Computed values

When YMg30VO32 in P4/mmm is calculated with HSE06, the largest sphere-integrated V moment magnitude is 2.24 μB.
We ran r2SCAN on Y2AlN3 in Immm (+2.4% biaxial strain in the (010) plane, other dimensions held) and found that its lowest q = 0 optical phonon frequency ν_opt (minus sign if imaginary) is -293.3 cm-1, its mean electronic dielectric constant ε∞ is 7.685 and its zero-frequency electronic refractive index (directional average) is 2.772.
When BaSnPoO6 in P312 is calculated with r2SCAN, the ΔEf is -1.72 eV atom⁻¹.
We ran r2SCAN on the (221) surface of Mn5Fe3 in Cmmm (ending in Mn5Fe3 over Mn5Fe3) and found that its vertical relaxation of surface iron (negative towards the centre of the slab) is -0.08 angstrom.
When CrNi14As in P4/mmm is calculated with r2SCAN, the Cr magnetic moment is -2.74 μB.
We ran MS1 on Hf2Te3Se in Cm and found that its electronic density of states near the Fermi level (within about 0.4 eV) is 0.201 states/eV per atom.
When N_{Se} in La3ZnGaSe7 in P63 (2b site (1/3, 2/3, 0.21), under the growth conditions most favorable for the defect) is calculated with r2SCAN+rVV10 with HSE06 band edges, the formation energy with the Fermi level at midgap is 1.86 eV.
When Mg2Cd3SeTe4 in R3m (+0.8% equibiaxial strain in (10-10)) is calculated with r2SCAN, the V/N is 33.5 Å³ per atom.
We ran HSE06 + SOC on conduction electrons in TlBa2(OH)7 in C2/c and found that its (PF/τ)_max (300 K) is 2.9 ×10¹⁰ W/(m K² s), its (PF/τ)_max (600 K) is 8.1 ×10¹⁰ W/(m K² s) and its (PF/τ)_max (900 K) is 14 ×10¹⁰ W/(m K² s).
We ran r2SCAN+rVV10 shifted to the HSE06 gap on V4S9Br4 in P4/nmm and found that its theoretical absorption onset relative to the band gap is 0.12 eV, its E_onset (direct absorption, α = 10/μm) is 1.98 eV and its theoretical maximum power conversion efficiency of a 0.5 μm thick solar cell from direct absorption is 25.0 %.
We ran r2SCAN on a-Fe84P16 (remark: a learned potential made the glass) and found that its gravimetric density is 7.202 g cm⁻³, its average CN is 12.38, its average bond length is 2.573 angstrom and its energy of formation is -0.070 eV atom⁻¹.
When LaTeBr in P4/nmm (at the lattice parameters of LaTeCl) is calculated with GW (G₀W₀@HSE06), the theoretical Eg is 1.05 eV.
We ran PET-OMat-S (machine-learned potential) on Heusler MgPd2In (at the lattice parameters of TiPd2In) and found that its lowest q = 0 optical phonon frequency ν_opt (minus sign if imaginary) is 103.3 cm-1.
We ran optB88-vdW on neutral La_{In} in MgLaZn2In in I-4m2 (pure-element reservoirs, 25-atom supercell) (remark: doubtful: it includes the strain energy of another functional's geometry) and found that its formation energy is 1.69 eV.
We ran r2SCAN+rVV10 on KLaTeS in R3m and found that its V/N is 33.2 Å³ per atom.
We ran vdW-DF-C09 on Sr2Ni2SnSi3 in Cm (+0.75% [100] uniaxial strain) and found that its theoretical Eg is 0.00 eV.
We ran HSE06 on MgCdTe2 in P-4m2 (under biaxial strain of +3% in the (001) plane, other dimensions fixed) and found that its theoretical lowest direct band-gap energy E_dir is 2.039 eV.
We ran r2SCAN+rVV10 on Tl2Cu2USe4 in C2/m and found that its distance to the convex hull is 1 meV per atom, its cohesive energy is 4.09 eV atom⁻¹, its volumetric mass density is 8.17 g cm⁻³ and its formation energy E_f calculated with spin–orbit coupling (SOC) is -0.752 eV atom⁻¹.
When HfNi3 in R-3m is calculated with r2SCAN, the DOS at the Fermi level (SOC included) is 0.24 per eV per atom and the cohesive energy per atom with spin-orbit coupling (SOC) is 5.43 eV atom⁻¹.
We ran r2SCAN + SOC on p-type transport in Zn2GeS4 in I-42m and found that its (PF/τ)_max (300 K) is 33 ×10¹⁰ W/(m K² s), its (PF/τ)_max (600 K) is 59 ×10¹⁰ W/(m K² s) and its (PF/τ)_max (900 K) is 67 ×10¹⁰ W/(m K² s).
We ran PBE0 on the (H_{i} + N_{O}) complex in α-quartz silicon dioxide in P3221 (remark: N_O–H_i(-2) is lower with its parts further apart) and found that its pair binding energy ((N_{O}–H_{i})′′ from N_{O}′ + H_{i}′, energy released on pairing) is -0.93 eV.
When BaZn2(BO3)2 in P212121 is calculated with r2SCAN, the elastic stiffness constant C44 is 34.6 GPa, the elastic stiffness constant C55 is 24.8 GPa and the elastic stiffness constant C66 is 23.3 GPa.
We ran r2SCAN on the (-211) surface of Ge3Si13 in P1 (top layer Ge2Si6, then GeSi7) and found that its E_vac − EF is 4.82 eV.
We ran r2SCAN on ScGaO3 in R3c and found that its rigidity modulus is 83 GPa and its modulus of elasticity in tension is 219 GPa.
We ran r2SCAN on Hf2Zr3Ni2 in C2/m and found that its Re εr at 633 nm wavelength is -0.24 and its absorptive part ε2 of the complex permittivity for 633 nm light is 23.
When K4NiF6 in R-3c is calculated with r2SCAN+U, the theoretical Eg is 5.45 eV.
When GdBiO2Br2 in P4mm is calculated with r2SCAN+rVV10, the ⟨V_Bader⟩(Gd) is 15.6 Å³, the ⟨V_Bader⟩(Bi) is 18.6 Å³, the ⟨V_Bader⟩(O) is 12.1 Å³ and the ⟨V_Bader⟩(Br) is 32.0 Å³.
When Rb2SeS3 in C2/c is calculated with r2SCAN+rVV10, the theoretical smallest direct gap is 1.40 eV.
We ran r2SCAN on Cr3NiSb4 in P-3m1 and found that its Ni spin moment magnitude (with SOC) is 0.58 μB and its total spin magnetic moment with spin-orbit coupling is 4.43 μB per formula unit.
When karrooite (magnesium dititanate) in Cmcm is calculated with r2SCAN0, the K0 is 193 GPa. Measurements on it find a bulk modulus of 158 GPa (karrooite (pseudobrookite type), disordered cations, K' fixed at 4, high-pressure X-ray diffraction).
When holes in Pb2(HF2)(PF6)F2 in P-1 is calculated with r2SCAN + SOC, the thermopower S with 1e+18 carriers/cm³ at 900 K is 781 μV/K, the thermopower S with 1e+19 carriers/cm³ at 900 K is 582 μV/K, the thermopower S with 1e+20 carriers/cm³ at 900 K is 384 μV/K and the thermopower S with 1e+21 carriers/cm³ at 900 K is 188 μV/K.
We ran r2SCAN+U on LiAc2MoO6 in P21/c and found that its theoretical smallest direct gap is 1.18 eV and its theoretical Eg (with SOC) is 1.17 eV.